Compound  Symmetry  Method  Result
SnPb₄SeTe₄  R3m, No. 160  PET-OMAD-S (machine-learned potential)  volume of the unit cell (hexagonal axes) 957.5 Å³; number of formula units Z 3; volume per atom 31.92 Å³
Tl3BiTe4  I4/mmm  DFT-r2SCAN  cell volume (Z = 2) 539.9 Å³
AlB2-type CrB₂  P6/mmm, No. 191  MACE-MPA-0 (machine-learned potential)  volume of the conventional unit cell (Z = 1) 22.56 Å³
Rh₃Sc₄Ge₄  C2/m, No. 12  DFT-r2SCAN  unit cell volume (22 atoms) 374.0 Å³
KCl₂F  P4/mmm, No. 123  DFT-r2SCAN  volume of the conventional unit cell 97.14 Å³; number of formula units Z 1
Al₂Co₂Ge  P3̄m1, No. 164  PET-OMat-S (machine-learned potential)  volume of the unit cell (5 atoms) 68.01 Å³
FeHf₂Si₂  P4/mbm, No. 127  DFT-r2SCAN  unit cell volume 158.4 Å³; number of atoms in the cell 10
zinc-blende InP  F-43m  DFT-PBE  unit-cell volume (8 atoms) 212.2 Å³